Computed values

## C4O4Ru in Ibam
r2SCAN+rVV10 shifted to the HSE06 gap results
direct optical absorption onset E_onset at 1 μm⁻¹: 3.46 eV
calculated blueshift of the absorption onset from the bandgap: 0.35 eV
direct optical absorption onset E_onset at 10 μm⁻¹: 3.49 eV
coefficient of direct absorption for 589 nm light: 0.00 per μm
maximum theoretical PV efficiency for a 0.5-micrometer-thick absorber (direct absorption only): 1.4 %

## zircon-type AsO4Tb
r2SCAN shifted to the HSE06 gap results
remark: 4f levels left out
direct optical absorption onset E_onset at 1 μm⁻¹: 6.41 eV
calculated blueshift of the absorption onset from the bandgap: 0.33 eV
direct optical absorption onset E_onset at 10 μm⁻¹: 7.23 eV
coefficient of direct absorption for 589 nm light: 0.00 per μm
maximum theoretical PV efficiency for a 0.5-micrometer-thick absorber (direct absorption only): 0.0 %

## Rb2PaI2Cl4 in I4/mmm
r2SCAN+rVV10 shifted to the HSE06 gap results
direct optical absorption onset E_onset at 1 μm⁻¹: 4.44 eV
calculated blueshift of the absorption onset from the bandgap: 1.09 eV
direct optical absorption onset E_onset at 10 μm⁻¹: 6.07 eV
coefficient of direct absorption for 589 nm light: 0.00 per μm
maximum theoretical PV efficiency for a 0.5-micrometer-thick absorber (direct absorption only): 0.0 %

## C2H5N3O4S2 in P2_12_12_1
r2SCAN+rVV10 shifted to the HSE06 gap results
direct optical absorption onset E_onset at 1 μm⁻¹: 5.31 eV
calculated blueshift of the absorption onset from the bandgap: 0.02 eV
direct optical absorption onset E_onset at 10 μm⁻¹: 5.33 eV
coefficient of direct absorption for 589 nm light: 0.00 per μm
maximum theoretical PV efficiency for a 0.5-micrometer-thick absorber (direct absorption only): 0.0 %

## AcMg2TaN4 in Pmn21
r2SCAN shifted to the HSE06 gap results
direct optical absorption onset E_onset at 1 μm⁻¹: 4.13 eV
calculated blueshift of the absorption onset from the bandgap: 1.16 eV
direct optical absorption onset E_onset at 10 μm⁻¹: 4.47 eV
coefficient of direct absorption for 589 nm light: 0.00 per μm
maximum theoretical PV efficiency for a 0.5-micrometer-thick absorber (direct absorption only): 0.3 %

## C17H10ClN3O2 in P-1
r2SCAN+rVV10 shifted to the HSE06 gap results
direct optical absorption onset E_onset at 1 μm⁻¹: 3.06 eV
calculated blueshift of the absorption onset from the bandgap: 0.06 eV
direct optical absorption onset E_onset at 10 μm⁻¹: 3.09 eV
coefficient of direct absorption for 589 nm light: 0.00 per μm
maximum theoretical PV efficiency for a 0.5-micrometer-thick absorber (direct absorption only): 3.7 %

## Ba3O2P2S6 in P-3m1
r2SCAN+rVV10 shifted to the HSE06 gap results
direct optical absorption onset E_onset at 1 μm⁻¹: 3.70 eV
calculated blueshift of the absorption onset from the bandgap: 0.64 eV
direct optical absorption onset E_onset at 10 μm⁻¹: 4.85 eV
coefficient of direct absorption for 589 nm light: 0.00 per μm
maximum theoretical PV efficiency for a 0.5-micrometer-thick absorber (direct absorption only): 0.5 %

## CdO8Tc2 in P-3m1
r2SCAN+rVV10 shifted to the HSE06 gap results
direct optical absorption onset E_onset at 1 μm⁻¹: 4.74 eV
calculated blueshift of the absorption onset from the bandgap: 0.03 eV
direct optical absorption onset E_onset at 10 μm⁻¹: 4.76 eV
coefficient of direct absorption for 589 nm light: 0.00 per μm
maximum theoretical PV efficiency for a 0.5-micrometer-thick absorber (direct absorption only): 0.0 %